Crystal, Symmetry, Case, Theory, Remark, Result
La3YNi8, R3m, -, DFT-r2SCAN, -, plasma frequency 3.03 eV; rms Fermi velocity 3.50 ×10⁵ m/s; resistivity times mean free path 19.5 ×10⁻¹⁶ Ω m²; lowest plasma frequency 2.89 eV; highest plasma frequency 3.09 eV; resistivity times mean free path along best axis 18.8 ×10⁻¹⁶ Ω m²
C10H14O3Se, P-1, -, r2SCAN+rVV10, -, field gradient Vzz (Se) -56.5 ×10²¹ V/m²; field gradient's asymmetry (Se) 0.30
ThPb3, Pm-3m, -, DFT-r2SCAN, -, "electrons per atom (filled shells, Th 6d) 2.7; band centre from the Fermi level (filled shells, Th 6d) -2.79 eV; electrons per atom (filled shells, Th 5f) 0.6; band centre from the Fermi level (filled shells, Th 5f) -1.00 eV; electrons per atom (filled shells, Pb 6s) 1.6; band centre from the Fermi level (filled shells, Pb 6s) -8.60 eV"
CaPb2Br6, C2/m, -, rVV10, -, mean electron effective mass 0.52 electron masses
ErPdP, Pnma, -, DFT-r2SCAN, "metallic, and in good metals electrons carry most of the heat", bulk over shear modulus 1.91; longitudinal sound speed 4.78 km/s; transverse sound speed 2.65 km/s; mean sound speed 2.96 km/s; Debye temperature 339 K; minimum lattice thermal conductivity 0.83 W/(m K)
Ca2NF, Fd-3m, "S_F center, in the growth that favours it most", r2SCAN with HSE06 band edges, further charges may be stable, formation energy with Fermi level in mid gap 0.88 eV
NbPd3 in contact with GaN (0001), -, -, DFT-r2SCAN, -, interface energy 1.61 J/m²
Pd3Ag2Ga8, P2/m, -, DFT-r2SCAN, -, reflectance (450 nm) 66 %; reflectance (550 nm) 68 %; reflectance (633 nm) 68 %; reflectance (650 nm) 68 %
PtSn4, Ccce, -, DFT-r2SCAN, -, highest mode slope 4.0 cm-1/GPa; highest mode Gruneisen parameter 1.80; least Gruneisen parameter of modes from 50 cm-1 0.8; bulk modulus 70 GPa
CaGa2Sb, P4/mmm, -, optPBE-vdW, -, lowest optical phonon at the zone centre (negative if imaginary) -45.40 cm⁻¹
Hf2Pd2GaSb, I-42d, -, DFT-r2SCAN, -, largest shear thickness coupling k2 0.8 %; largest clamped film e31f 0.34 C/m²; largest harvesting figure 0.6 GPa
LiLaCl4, I41/a, -, r2SCAN+rVV10, -, mean Bader basin volume (Li) 3.7 Å³; mean Bader basin volume (La) 19.9 Å³; mean Bader basin volume (Cl) 30.6 Å³
LaTiSbO6, P312, mobile holes (h⁺), r2SCAN+SOC, "The holes are so heavy that they may hop rather than move in bands, which the calculation assumes", Seebeck coefficient at 300 K (doping 1e+18 per cm³) 824 μV/K; Seebeck coefficient at 300 K (doping 1e+19 per cm³) 626 μV/K; Seebeck coefficient at 300 K (doping 1e+20 per cm³) 427 μV/K; Seebeck coefficient at 300 K (doping 1e+21 per cm³) 226 μV/K
Li2MgSiTe4, I-4, on the lattice of Li2MgGeTe4, DFT-PBEsol, -, mean distance to the nearest neighbour 2.624 Å; mean distance from the Si site to its 4 nearest neighbours 2.528 Å
Ti3Fe2Rh, P4/mmm, -, DFT-r2SCAN, -, absorption of a small sphere in water (400 to 700 nm) 11 μm²/μm³; absorption of a small sphere in water (700 to 1350 nm) 4.3 μm²/μm³
FeHC5O4, C2/m, -, DFT-r2SCAN, -, net magnetic moment 0.4 μB per atom